Simulation summary

1. Ta(110) on Ti-ended Ti2AlC(0001) (211 MAX structure): r2SCAN+rVV10 ideal work of separation 4.86 J/m^2, work of adhesion W$_{ad}$ (at most 2γ_metal) 4.86 J/m^2, equilibrium wetting angle θ$_{eq}$ 45.7 deg, interfacial separation 2.50 Å
2. BaMg$_{2}$As$_{2}$(0001) grown on hexagonal MoTe$_{2}$(0001), lattice match 2: r2SCAN+rVV10 ideal work of separation 0.393 J/m^2, shortest distance across the interface 3.00 Å, interface dipole barrier -0.0640 eV
3. Mo(110) grown on TiGa$_{3}$(001): r2SCAN+rVV10 ideal work of separation 4.67 J/m^2, shortest distance across the interface 2.59 Å, ΔΦ (Mo relative to TiGa$_{3}$) 0.382 eV
4. LiF(100) grown on TiP$_{2}$S$_{6}$(100): r2SCAN+rVV10 ideal work of separation 0.10 J/m^2, shortest distance across the interface 2.68 Å, interface dipole barrier -0.05 eV
5. Ca$_{3}$BiN(100) grown on SnO$_{2}$(100): r2SCAN+rVV10 ideal work of separation 1.73 J/m^2, shortest distance across the interface 2.04 Å
6. Sr(0001) grown on V$_{2}$AlC(0001): r2SCAN+rVV10 ideal work of separation 2.01 J/m^2, shortest distance across the interface 3.06 Å, ΔΦ (Sr relative to V$_{2}$AlC) -2.14 eV
7. LaSeF(10$\bar{1}$0) grown on tetragonal BaTiO$_{3}$(110), lattice match 3: r2SCAN+rVV10 ideal work of separation 0.632 J/m^2, shortest distance across the interface 2.47 Å, interface dipole barrier 0.801 eV
8. ZrN(100) grown on Rb$_{2}$SnCl$_{6}$(100): r2SCAN+rVV10 (remark: this method failed a lab check: work of separation) ideal work of separation 0.40 J/m^2
9. LaInO$_{3}$(001) grown on PbZrO$_{3}$(100): r2SCAN+rVV10 ideal work of separation 1.00 J/m^2, shortest distance across the interface 2.12 Å, interface dipole barrier -0.529 eV
10. ScAl$_{3}$C$_{3}$(0001) grown on InGaO$_{3}$(0001): r2SCAN+rVV10 ideal work of separation 3.02 J/m^2, shortest distance across the interface 2.03 Å, interface dipole barrier -2.53 eV
11. Fm-3m Ar(100) on P4/nmm SmSF(001): r2SCAN+rVV10 ideal work of separation 0.120 J/m^2, shortest distance across the interface 3.66 Å, interface dipole barrier -0.340 eV